DFT results

In2SnS4 (space group Cmcm) was studied in r2SCAN, where its elastic stiffness constant C44 equals 18.9 GPa, its elastic stiffness constant C55 equals 33.3 GPa and its elastic stiffness constant C66 equals 34.8 GPa.